compound	symmetry	functional	remark	result
Tl3Ga3SeS2Te3	P1	HSE06+D3(BJ)	-	conventional cell volume 310.4 Å³; number of formula units Z 1
SrAuGe₂	#63	PBEsol	-	conventional cell volume (16 atoms) 359.4 Å³
In3GaP2Sb2	Pmm2	r²SCAN	-	conventional cell volume (8 atoms) 229.4 Å³
In₄GaAs₃Sb₂	#160	HSE12s	-	conventional cell volume (hexagonal axes) 896.5 Å³; number of atoms in the cell 30; volume per atom 29.88 Å³
LuRu₂Si₂	#139	PBE	-	conventional cell volume (10 atoms) 163.8 Å³; volume per atom 16.38 Å³
Nb₄SiC₂P	#187	PET-OMat-S (machine-learned potential)	-	conventional cell volume (8 atoms) 112.0 Å³
RhPt₃Zn₄	#123	r²SCAN	-	conventional cell volume (Z = 1) 111.2 Å³
Zr₂S₃Se	#42	GFN1-xTB (tight binding)	-	conventional cell volume 467.7 Å³; number of formula units Z 4
Cu₆TaNbTe₈	#111	PET-MAD-S 1.6 (machine-learned potential)	-	conventional cell volume (16 atoms) 423.4 Å³
CdNiC2O6	R-3	PBEsol	-	conventional cell volume (hexagonal axes, 30 atoms) 300.3 Å³; volume per atom 10.01 Å³
Ba₂TlO	#140	PBE	-	conventional cell volume 580.2 Å³; number of atoms in the cell 16
FeNiPt8	P2/m	HSE06	doubtful	conventional cell volume 147.3 Å³; number of atoms in the cell 10
PbZn₃Te₄	#215	r²SCAN	-	conventional cell volume (8 atoms) 264.3 Å³; volume per atom 33.04 Å³
dicalcium stannate	#64	PBEsol	-	conventional cell volume 377.8 Å³; number of atoms in the cell 28
K₂PdC₂	#164	PBEsol	-	conventional cell volume 116.1 Å³; number of atoms in the cell 5; volume per atom 23.23 Å³
Nb₅MoN₆	#162	r²SCAN	-	conventional cell volume (12 atoms) 128.1 Å³; volume per atom 10.68 Å³
pyrite-type SiP2	Pa-3	TM	-	conventional cell volume (Z = 4) 181.8 Å³
SnSiMn₆Ge₄	#191	MACE-MPA-0 (machine-learned potential)	-	conventional cell volume (12 atoms) 184.0 Å³; volume per atom 15.33 Å³
calcium zirconium trioxide	#127	r²SCAN	-	conventional cell volume (10 atoms) 132.4 Å³
Ti4W5	P-3m1	rMS-RPBEl	-	conventional cell volume 143.6 Å³; number of atoms in the cell 9
Ti3Mo2C3N2	R-3m	r²SCAN	-	conventional cell volume (hexagonal axes, Z = 6) 593.4 Å³
Pd₂AuZn₃	#123	LDA	-	conventional cell volume (Z = 1) 82.70 Å³
HfSnS₄	#164	LDA	-	conventional cell volume 127.7 Å³; number of atoms in the cell 6; volume per atom 21.28 Å³
ScSbSeTe₂	#44	PBE	-	conventional cell volume (Z = 4) 587.6 Å³